| crystal | space group | functional | remark | net moment [μB per formula unit] |
|---|---|---|---|---|
| argyrodite (Ag8GeS6) | - | hybrid DFT (HSE06) | - | 0.00 |
| AgPb3 | P4/mmm, No. 123 | r2SCAN+rVV10 | - | 0.00 |
| CoInNiZr | F-43m, No. 216 | DFT (PBEsol) | - | 0.79 |
| AgAuRuV | Pmmm, No. 47 | WC | doubtful; another spin order may be lower | 1.11 |
| AlBBaO4 | R3, No. 146 | DFT (PBEsol) | - | 0.00 |
| CdTe4Zn3 | I-42m, No. 121 | DFT (r2SCAN) | - | 0.00 |
| Cu3Ir2O24Pt3Ru4 | Cmmm, No. 65 | DFT (r2SCAN) | the magnetic order is undecided | 4.69 |
| BaCaO4Th | Cmc21, No. 36 | DFT (r2SCAN) | - | 0.00 |